crystal & symmetry & case & theory & remark & result & experimental value \\
\hline
Ba$_2$Hf$_3$O$_8$(31$\bar{1}$) slab & No. 12 & outermost layer O, subsurface O and Hf, from the bulk band edges & hybrid DFT (HSE06) & - & CBM depth below vacuum 1.2 eV & - \\
Ni2Cu6Au & R-3m & - & DFT (r2SCAN) & - & V$_{zz}$ at the Ni nucleus 0.53 ×10²¹ V/m²; electric field gradient asymmetry η at the nickel nucleus 0.00; Ni NQCC (absolute value) 2.07 MHz; highest zero-field quadrupole resonance frequency of the Ni nuclei 1.04 MHz; V$_{zz}$ at the Cu nucleus 1.76 ×10²¹ V/m²; electric field gradient asymmetry η at the copper nucleus 0.16 & - \\
TlAg$_2$PO$_4$ & No. 23 & - & DFT (r2SCAN) & - & calculated energy band gap 1.8 eV & - \\
YCo2Al10 & Cmcm & (110) surface, ending in 3 Al over 2 Al and, on the other side, ending in 2 Al over Al & DFT (r2SCAN) & - & avg. surface energy γ$_s$ 1.42 J/m^2; mean tensile surface stress averaged over in-plane directions 2.6 N/m & - \\
calcite-type VBO3 & R-3c & - & r2SCAN+U & - & Λ$_{50}$ (r2SCAN+U phonon BTE, 300 K) 42.8 nm; four-phonon contribution to the total scattering rate of heat-carrying phonons at room temperature (BTE, r2SCAN+U) 3.3 %; κ$_L$/κ$_L$,bulk for 50 nm grains at room temperature (r2SCAN+U) 51.4 % & - \\
MnAl & No. 221 & -1.6% biaxial strain parallel to (110) & hybrid DFT (HSE06) & doubtful & ΔE vs. the undeformed cell 6.447 meV per atom & - \\
Hf6CuIn2 & P-62m & - & DFT (r2SCAN) & - & real dielectric function ε$_1$(633 nm) 1.6; imaginary part of the dielectric function at 633 nm 25 & - \\
RbTeF5 & Pnma & - & r2SCAN shifted to the HSE06 gap & - & direct absorption edge (α = 1 μm⁻¹) 6.72 eV; calculated blueshift of the absorption onset from the bandgap 0.08 eV; direct absorption edge (α = 10 μm⁻¹) 7.03 eV; absorption coefficient at 589 nm from direct transitions 0.00 per μm; η$_{max}$ of an ideal 0.5 μm thick solar cell (direct transitions only) 0.0 % & - \\
MgZrN2 & R-3m & electrons & r2SCAN+SOC & - & S (300 K, doping 1e+18 cm⁻³) -493 μV/K; S (300 K, doping 1e+19 cm⁻³) -298 μV/K; S (300 K, doping 1e+20 cm⁻³) -124 μV/K; S (300 K, doping 1e+21 cm⁻³) -32 μV/K & - \\
CaLaAgZn & F-43m & - & DFT (r2SCAN) & - & perceptual lightness L* 80; a* coordinate in CIELAB color space -11; color parameter b* 14; C*$_{ab}$ 18 & - \\
BeZnGe$_2$As$_4$ & No. 121 & - & DFT (r2SCAN) & - & K/μ 1.45; v$_l$ 5.26 km/s; shear sound velocity 3.15 km/s; mean sound speed 3.49 km/s; θ$_D$ 376 K; theoretical minimum κ$_L$ 0.84 W m-1 K-1 & - \\
CsGa$_5$Sb$_6$ & No. 34 & - & r2SCAN+rVV10 & - & shear elastic modulus 21 GPa; Young's modulus 54 GPa & - \\
Na3PaF8 & I4/mmm & holes & r2SCAN+SOC & - & S (300 K, doping 1e+18 cm⁻³) 717 μV/K; S (300 K, doping 1e+19 cm⁻³) 519 μV/K; S (300 K, doping 1e+20 cm⁻³) 325 μV/K; S (300 K, doping 1e+21 cm⁻³) 152 μV/K & - \\
NbO2F & Cc & - & DFT (r2SCAN) & - & K/μ 0.53; v$_l$ 4.46 km/s; shear sound velocity 3.26 km/s; mean sound speed 3.52 km/s; θ$_D$ 426 K; theoretical minimum κ$_L$ 1.0 W m-1 K-1 & - \\
full-Heusler MnCo$_2$Si & - & - & v2-sregTM & - & average DOS within approximately ±0.2 eV of the Fermi level 0.313 states/eV per atom; average Fermi velocity 5.010 10⁵ m/s; spin polarization P close to the Fermi level 99.99 %; maximum site-projected spin moment 2.968 Bohr magnetons & ordered moment = 3.6 μB (L21, for Mn) \\
SnNb4Se8 & C2/m & - & r2SCAN+rVV10 & - & real dielectric function ε$_1$(633 nm) 16; imaginary part of the dielectric function at 633 nm 6.4 & - \\
La2NiGa6 & Fm-3m & - & PBEsol+DMFT & - & largest paramagnetic-state d-shell local moment at long times 0.036 Bohr magnetons; maximum equal-time d-shell moment 1.000 Bohr magnetons; quasiparticle mass enhancement 1.054 & - \\
MgPd$_6$Sn & No. 123 & - & DFT (r2SCAN) & - & reflectance at 450 nm 58 %; reflectance at 550 nm 65 %; reflectance at 633 nm 64 %; reflectance at 650 nm 63 % & - \\
LiAlP$_2$S$_6$ & No. 15 & - & r2SCAN+rVV10 & without LO-TO splitting & highest Γ-point phonon frequency 630 1/cm & - \\
TeSe$_2$ & No. 1 & - & r2SCAN+rVV10 & - & mean atomic volume 29 Å³/atom & - \\
ordered In$_{0.8}$Al$_{0.2}$As$_{0.2}$Sb$_{0.8}$ & No. 160 & - & DFT (r2SCAN) & - & length of lattice vector a 4.524 Å; unit cell dimension c 55.27 Å; D$_{calc}$ 5.330 g cm⁻³; mean distance to the closest neighbouring atom 2.719 Å; shortest As–neighbor distance in the first coordination shell 2.459 Å; distance from As to its farthest first-shell neighbor 2.729 Å & - \\
TbSF & No. 129 & praseodymium atom occupying a terbium lattice site, in the growth environment that most promotes this defect & r2SCAN with HSE06 band edges & - & defect formation energy ΔH$_D$,q (q = +1, E$_F$ = E$_V$) 0.06 eV; defect formation energy ΔH$_D$,q (q = 0, E$_F$ = E$_V$) 0.10 eV & - \\
Zr4SnC2Sb & P-6m2 & at 3 GPa & hybrid DFT (HSE06) & - & calculated energy band gap 0.0 eV & - \\
BaP$_2$ & No. 14 & - & r2SCAN+rVV10 & - & hull distance 0.0 meV per atom; crystal binding energy relative to isolated atoms 4.12 eV atom⁻¹; D$_{calc}$ 4.14 g cm⁻³ & - \\
BaAuTeF & P4/nmm & - & hybrid DFT (HSE06) & - & calculated direct band gap 1.46 eV; calculated band gap in the presence of spin-orbit coupling 1.33 eV; calculated spin-orbit-corrected direct band-gap energy 1.33 eV & - \\
Hf$_4$Ni$_3$Cu & No. 25 & - & DFT (r2SCAN) & - & interband part of Im ε(ω) at a photon energy of 3 eV 12; interband part of Im ε(ω) at a photon energy of 5 eV 9.4 & - \\
AgCuZnGeTe$_4$ & No. 82 & - & HSE06+SOC & - & electron effective mass along the lightest direction 0.21 mₑ; maximum electron effective mass m*$_e$,max over all directions 0.24 mₑ; electron effective mass for density of states calculations 0.36 mₑ; conduction band effective density of states N$_c$ at room temperature 5.4e+18 cm^-3; effective mass of holes 0.44 mₑ; smallest principal hole effective mass 0.42 mₑ & - \\
amorphous Si50Ge22Ti22Ba6 oxide & - & - & r2SCAN+rVV10 & a learned potential made the glass & material density 3.025 g cm⁻³; Young's modulus 56.657 GPa; ⟨CN_cation⟩ 4.412; average bond distance 1.836 Å; formation energy relative to the pure elements -2.771 eV atom⁻¹ & - \\
NbPt(001) slab & No. 129 & - & DFT (r2SCAN) & - & surface energy per unit area 1.5 J/m^2 & - \\
Cs2Na12S7 & P-3 & - & DFT (r2SCAN) & - & energy separation between the two highest valence bands 0.35 eV & - \\
MgGdIn & No. 189 & - & DFT (r2SCAN) & - & maximum site-projected spin moment 6.840 Bohr magnetons & - \\
Ti4CuAg & P4/mmm & - & EAM (force field) & - & lowest q = 0 optical phonon frequency ν$_{opt}$ (minus sign if imaginary) 82.09 1/cm & - \\